DFT results

1. LaYPt4Ge4 (lanthanum yttrium platinum germanide) [P4mm]: r2SCAN mean atomic volume 19.0 Å^3/atom
2. BCa3O3Sb [P6_3/mmc], C_Sb: r²SCAN with HSE06 band edges zero-phonon transition energy for electron capture by the q = 0 defect 1.57 eV, lattice relaxation energy for electron capture by the 0 charge state 0.65 eV, mean phonon energy of the q → q − 1 electron-capture transition with q = 0 39 meV, lower limit of the Huang-Rhys parameter for electron capture at q = 0 16.6, classical ΔE_b for nonradiative electron capture at charge 0 0.32 eV, emission maximum assuming radiative electron capture by a center of charge 0 0.91 eV
3. intermetallic Ca4PdAu [C2/c]: r2SCAN imaginary part of the interband dielectric function at 3 eV 2.9, imaginary part of the interband dielectric function at 5 eV 3.6
4. GaPSe4 [P-42c]: r²SCAN+rVV10 density of states effective mass for electrons 0.74 m_0, effective density of states at the conduction band edge at 300 K 1.6e+19 cm⁻³, energy separation between the two lowest conduction bands 0.87 eV, effective mass of holes 1.2 m_0, valence band DOS mass 1.1 m_0, N_v at 300 K 2.7e+19 cm⁻³
5. intermetallic AgCu5 [P4/mmm], under 20 GPa: r2SCAN a 2.588 Å, length of lattice vector c 10.05 Å, crystal density 10.49 g/cm^3, average nearest-neighbor distance 2.441 Å, shortest bond length from Cu to its first coordination sphere 2.411 Å, longest Cu bond length in the first coordination shell 2.627 Å
6. GeTe2 [P4_12_12]: r2SCAN (remark: doubtful) static ε_r 14.8
7. As2CuF12 [P-1]: r²SCAN+rVV10 elastic modulus c45 -2.3 GPa, elastic modulus c46 1.3 GPa, elastic modulus c56 -2.9 GPa
8. intermetallic MnPt2 [Cmcm]: r2SCAN 400–700 nm absorption cross section per volume of a sphere in water in the small-particle limit 11 μm²/μm³, 700–1350 nm absorption cross section per volume of a sphere in water in the small-particle limit 3.8 μm²/μm³